Simulation summary

According to r²SCAN+rVV10 with HSE06 band edges, an arsenic-on-cadmium antisite defect in CaAl2Si2-type Cd₂BaAs₂ (at the defect's most favorable μ limit) (remark: further charges may be stable) has a formation energy with Fermi level at valence band top (charge +1) of 0.76 eV and a formation energy with Fermi level at valence band top (charge 0) of 1.74 eV.